compound; space group; theory; result
LaGa2Ge2; P-3m1; r2SCAN; "energy above the hull (EAH) 38 meV atom⁻¹; cohesive energy 3.97 eV/atom; DOS(EF) 0.34 per eV per atom; bare Sommerfeld coefficient 4.00 mJ/(mol K²); volumetric mass density 6.17 g cm⁻³"
In7Pd2Y; I4/mmm; r2SCAN; "energy above the hull (EAH) 0.0 meV atom⁻¹; cohesive energy 3.43 eV/atom; DOS(EF) 0.30 per eV per atom; bare Sommerfeld coefficient 7.0 mJ/(mol K²); volumetric mass density 8.04 g cm⁻³"
CuNb2S6; C2/m; r2SCAN+rVV10; "energy above the hull (EAH) 74 meV atom⁻¹; cohesive energy 4.87 eV/atom; DOS(EF) 0.40 per eV per atom; bare Sommerfeld coefficient 8.46 mJ/(mol K²); volumetric mass density 4.22 g cm⁻³"
BiLa2SbSc2; I4mm; r2SCAN+rVV10; "energy above the hull (EAH) 7 meV atom⁻¹; cohesive energy 4.65 eV/atom; DOS(EF) 0.65 per eV per atom; bare Sommerfeld coefficient 9.12 mJ/(mol K²); volumetric mass density 6.60 g cm⁻³; ΔHf (incl. SOC) -0.939 eV/atom"
AlHf6N; R-3; r2SCAN; "energy above the hull (EAH) 102 meV atom⁻¹; cohesive energy 6.38 eV/atom; DOS(EF) 0.76 per eV per atom; bare Sommerfeld coefficient 14.40 mJ/(mol K²); volumetric mass density 12.09 g cm⁻³; ΔHf (incl. SOC) -0.562 eV/atom"
B2NbRu5Y2; P4/mbm; r2SCAN; "energy above the hull (EAH) 0.0 meV atom⁻¹; cohesive energy 6.36 eV/atom; DOS(EF) 0.56 per eV per atom; bare Sommerfeld coefficient 13.2 mJ/(mol K²); volumetric mass density 9.18 g cm⁻³"
AsLa4S2Si; P2/m; r2SCAN+rVV10; "energy above the hull (EAH) 23 meV atom⁻¹; cohesive energy 5.77 eV/atom; DOS(EF) 0.27 per eV per atom; bare Sommerfeld coefficient 5.04 mJ/(mol K²); volumetric mass density 5.41 g cm⁻³"
MnPd6V2; C2/m; r2SCAN; "energy above the hull (EAH) 68 meV atom⁻¹; cohesive energy 4.42 eV/atom; DOS(EF) 0.90 per eV per atom; bare Sommerfeld coefficient 19.17 mJ/(mol K²); volumetric mass density 9.98 g cm⁻³"
Ta4SeS; P4mm; r2SCAN+rVV10; "energy above the hull (EAH) 30 meV atom⁻¹; cohesive energy 7.14 eV/atom; DOS(EF) 0.59 per eV per atom; bare Sommerfeld coefficient 8.34 mJ/(mol K²); volumetric mass density 12.93 g cm⁻³; ΔHf (incl. SOC) -0.619 eV/atom"
OZr6; P-31m; r2SCAN; "energy above the hull (EAH) 15 meV atom⁻¹; cohesive energy 6.14 eV/atom; DOS(EF) 0.57 per eV per atom; bare Sommerfeld coefficient 9.38 mJ/(mol K²); volumetric mass density 6.53 g cm⁻³"
Co2Sc2Sn; Immm; r2SCAN; "energy above the hull (EAH) 81 meV atom⁻¹; cohesive energy 4.53 eV/atom; DOS(EF) 0.47 per eV per atom; bare Sommerfeld coefficient 5.55 mJ/(mol K²); volumetric mass density 6.28 g cm⁻³; ΔHf (incl. SOC) -0.376 eV/atom"
As3P2SbSc6; C2/m; r2SCAN; "energy above the hull (EAH) 33 meV atom⁻¹; cohesive energy 5.02 eV/atom; DOS(EF) 0.13 per eV per atom; bare Sommerfeld coefficient 3.6 mJ/(mol K²); volumetric mass density 4.53 g cm⁻³; ΔHf (incl. SOC) -1.516 eV/atom"